Compound  Symmetry  Functional  Result
Ir4Mg8La  I4/mmm  DFT (r2SCAN)  bulk modulus 96 GPa
Rb2LiAl3H12  R-3m  DFT (r2SCAN)  average QTAIM charge of Rb 0.85 e; average QTAIM charge of Li 0.89 e; average QTAIM charge of Al 2.36 e; average QTAIM charge of H -0.81 e
Rh2NiS4  C2/m  PBEsol+DMFT at 600 K with a fixed double counting  percentage of magnetic-ion-derived states at the poorer edge of the DMFT gap Eg, reported as 0 if Eg is zero or set by a wide band 0.00 %
In2Ir3NiCo  P1  DFT (r2SCAN)  density 13.30 g cm⁻³; energy relative to the most stable decomposition products 49 meV per atom; atomisation energy per atom 5.16 eV per atom; DOS at the Fermi level 0.71 per eV per atom